DFT (r2SCAN) predicts that Y4FeTe [Pnma] has an energy above hull of 71 meV/atom, a cohesive energy of 4.37 eV/atom, a states at Fermi level of 0.69 per eV per atom, an unenhanced Sommerfeld coefficient of 9.84 mJ/(mol K²), a density of 5.53 g/cm³ and a formation energy with spin-orbit coupling of -0.463 eV/atom. PBEsol+DMFT predicts that a (100) film of CoSe2 (about 9 Å thick, with Te for the outermost Se) has an electronic heat capacity coefficient γ of 6.708 mJ/(mol K²). DFT (r2SCAN) gives SrPd4Sn6 [I-42m] an energy above hull of 80 meV/atom, a cohesive energy of 3.90 eV/atom, a states at Fermi level of 0.45 per eV per atom, an unenhanced Sommerfeld coefficient of 11.8 mJ/(mol K²), a density of 8.08 g/cm³ and a formation energy with spin-orbit coupling of -0.459 eV/atom. PBEsol+DMFT predicts that IrNi7 [Fm-3m, cubic] has an electronic heat capacity coefficient γ of 84.96 mJ/(mol K²). DFT (r2SCAN) predicts that Ca3MgIn12 [P4/mmm] has an energy above hull of 27 meV/atom, a cohesive energy of 2.62 eV/atom, a states at Fermi level of 0.39 per eV per atom, an unenhanced Sommerfeld coefficient of 14.6 mJ/(mol K²) and a density of 6.23 g/cm³. DFT (r2SCAN) gives Ba2CaCuGa2F14 [C2/c, monoclinic] an isochoric heat capacity (50 K) of 92 J/(mol K), an isochoric heat capacity (100 K) of 218 J/(mol K), an isochoric heat capacity (200 K) of 366 J/(mol K), an isochoric heat capacity (298 K) of 426 J/(mol K), an isochoric heat capacity (600 K) of 478 J/(mol K) and an isochoric heat capacity (1000 K) of 492 J/(mol K). DFT (r2SCAN) predicts that Pd2Zn [Pnma, orthorhombic] has an energy above hull of 0.0 meV/atom, a cohesive energy of 3.70 eV/atom, a states at Fermi level of 0.23 per eV per atom, an unenhanced Sommerfeld coefficient of 1.59 mJ/(mol K²) and a density of 10.75 g/cm³. DFT (r2SCAN) predicts that Y5Ru2Sb [I4/mcm] has an energy above hull of 31 meV/atom, a cohesive energy of 5.04 eV/atom, a states at Fermi level of 0.82 per eV per atom, an unenhanced Sommerfeld coefficient of 15.36 mJ/(mol K²), a density of 6.34 g/cm³ and a formation energy with spin-orbit coupling of -0.577 eV/atom.